First-principles data

KGaTe2 (C2/c); HSE06 hybrid DFT; theoretical least direct gap: 2.12 eV; theoretical band gap with spin-orbit coupling: 1.89 eV